DFT results

Compound & Symmetry & Functional & Result \\
\hline
orthorhombic Ca1 Cl4 Na1 Rb1 & Imma, orthorhombic & r²SCAN+rVV10 & volume 31 Å³ per atom \\
monoclinic ordered YSn$_{0.5}$Si$_{0.5}$ & P2$_{1}$/m, monoclinic & r2SCAN meta-GGA & states at the Fermi level 0.46 per eV per atom \\